Simulation summary

Within r2SCAN + SOC, alpha-silver antimony sulfide (No. 15) is found to have a undoped Seebeck coefficient (third, 900 K) of 329 μV/K.

Within r2SCAN + SOC, KCu2NbS4 (No. 40) is found to have a undoped Seebeck coefficient (a, 900 K) of 453 μV/K and a undoped Seebeck coefficient (c, 900 K) of -156 μV/K.

Within r2SCAN + SOC, Ga5P3Se3 (Pmm2) (remark: The undoped crystal's own electrons and holes change the coefficient by 10 μV/K or more up to 10¹⁸ per cm³ at 900 K, and the second set's often at heavier doping and lower temperature too. Those values hang on the gap, and on giving electrons and holes the same relaxation time. r2SCAN usually makes a gap too narrow. HSE06 gives these bands a gap of 1.58 eV) is found to have a undoped Seebeck coefficient (a, 600 K) of -263 μV/K, a undoped Seebeck coefficient (a, 900 K) of -188 μV/K, a undoped Seebeck coefficient (b, 600 K) of -1021 μV/K, a undoped Seebeck coefficient (b, 900 K) of -783 μV/K, a undoped Seebeck coefficient (c, 600 K) of -751 μV/K and a undoped Seebeck coefficient (c, 900 K) of -581 μV/K.

ZrSe5 (No. 63) was studied in HSE06 + SOC, where its undoped Seebeck coefficient (a, 300 K) equals -74 μV/K, its undoped Seebeck coefficient (a, 600 K) equals -58 μV/K, its undoped Seebeck coefficient (a, 900 K) equals -59 μV/K, its undoped Seebeck coefficient (b, 300 K) equals 61 μV/K, its undoped Seebeck coefficient (b, 600 K) equals 58 μV/K and its undoped Seebeck coefficient (b, 900 K) equals 62 μV/K.

Within r2SCAN + SOC, YCu3S3 (No. 162) is found to have a undoped Seebeck coefficient (a, 900 K) of 96 μV/K and a undoped Seebeck coefficient (c, 900 K) of 246 μV/K.

orthorhombic barium disilicide (No. 62) was studied in r2SCAN + SOC (remark: The undoped crystal's own electrons and holes change the coefficient by 10 μV/K or more up to 10¹⁸ per cm³ at 900 K, and the second set's often at heavier doping and lower temperature too. Those values hang on the gap, and on giving electrons and holes the same relaxation time. r2SCAN usually makes a gap too narrow. HSE06 gives these bands a gap of 1.28 eV), where its undoped Seebeck coefficient (a, 600 K) equals 458 μV/K, its undoped Seebeck coefficient (a, 900 K) equals 296 μV/K, its undoped Seebeck coefficient (b, 600 K) equals -436 μV/K, its undoped Seebeck coefficient (b, 900 K) equals -444 μV/K, its undoped Seebeck coefficient (c, 600 K) equals -276 μV/K and its undoped Seebeck coefficient (c, 900 K) equals -295 μV/K.

Sn2TeSe6 (C2/m) was studied in r2SCAN + SOC (remark: The undoped crystal's own electrons and holes change the coefficient by 10 μV/K or more up to 10¹⁹ per cm³ at 600 K and up to 10²⁰ at 900 K, and the second set's often at heavier doping and lower temperature too. Those values, of which some even have their sign reversed, hang on the gap, and on giving electrons and holes the same relaxation time. r2SCAN usually makes a gap too narrow. HSE06 gives these bands a gap of 0.58 eV), where its undoped Seebeck coefficient (300 K) equals -128 μV/K, its undoped Seebeck coefficient (600 K) equals -77 μV/K and its undoped Seebeck coefficient (900 K) equals -61 μV/K.

Pb2O3 (P21/c) was studied in r2SCAN + SOC (remark: The undoped crystal's own electrons and holes change the coefficient by 10 μV/K or more up to 10¹⁸ per cm³ at 900 K, and the second set's often at heavier doping and lower temperature too. Those values hang on the gap, and on giving electrons and holes the same relaxation time. r2SCAN usually makes a gap too narrow. HSE06 gives these bands a gap of 1.97 eV), where its undoped Seebeck coefficient (best conducting, 900 K) equals -559 μV/K, its undoped Seebeck coefficient (second, 900 K) equals -459 μV/K and its undoped Seebeck coefficient (third, 900 K) equals 190 μV/K.

Within r2SCAN + SOC, GaGeAsSe (No. 156) (remark: The undoped crystal's own electrons and holes change the coefficient by 10 μV/K or more up to 10¹⁸ per cm³ at 900 K, and the second set's often at heavier doping and lower temperature too. Those values hang on the gap, and on giving electrons and holes the same relaxation time. r2SCAN usually makes a gap too narrow. HSE06 gives these bands a gap of 1.10 eV) is found to have a undoped Seebeck coefficient (600 K) of -85 μV/K and a undoped Seebeck coefficient (900 K) of -72 μV/K.

chalcopyrite MgGeSb2 was studied in r2SCAN + SOC (remark: The undoped crystal's own electrons and holes change the coefficient by 10 μV/K or more up to 10¹⁸ per cm³ at 600 K and up to 10¹⁹ at 900 K, and the second set's often at heavier doping and lower temperature too. Those values hang on the gap, and on giving electrons and holes the same relaxation time. r2SCAN usually makes a gap too narrow. HSE06 gives these bands a gap of 0.87 eV), where its undoped Seebeck coefficient (600 K) equals -74 μV/K and its undoped Seebeck coefficient (900 K) equals -51 μV/K.

Within HSE06 + SOC, CuZnGaSe3 (Cm) is found to have a undoped Seebeck coefficient (600 K) of -593 μV/K and a undoped Seebeck coefficient (900 K) of -395 μV/K.